Na2(SH)I (space group P21/m) | DFT (r2SCAN) | B$_{0}$ 20 GPa
SrSnSe$_{2}$ (space group Pmc2$_{1}$, #26) | r2SCAN+rVV10 | B$_{0}$ 39 GPa
MgSn$_{2}$I$_{6}$ (space group C2/m, #12) | rev-vdW-DF2 | B$_{0}$ 15 GPa
CdHgBe$_{5}$S$_{7}$ (space group R3m, #160) | PET-OMAD-S+D3(BJ) (machine-learned potential) | B$_{0}$ 82 GPa
Ba$_{2}$Hf$_{7}$O$_{16}$ (space group R$\bar{3}$, #148) | DFT (r2SCAN) | B$_{0}$ 197 GPa
LuYO$_{3}$ (space group P2$_{1}$/m, #11) | MACE-MPA-0 (machine-learned potential) | B$_{0}$ 79 GPa
Cs$_{2}$NaAsBr$_{6}$ (space group Fm$\bar{3}$m, #225) | r2SCAN+rVV10 | B$_{0}$ 22 GPa
Lu2Ni2In (space group P4/mbm) | DFT (r2SCAN) | B$_{0}$ 98 GPa
luzonite-type InGa$_{3}$As$_{4}$ | r2SCAN+rVV10 | B$_{0}$ 70 GPa
ErRhSi (space group Pnma, #62) | DFT (r2SCAN) | B$_{0}$ 140 GPa
Sr$_{3}$DyRhO$_{6}$ (space group R$\bar{3}$c, #167) | DFT (r2SCAN) | B$_{0}$ 119 GPa
Y$_{2}$GaGe (space group P2$_{1}$/m, #11) | DFT (r2SCAN) | B$_{0}$ 80 GPa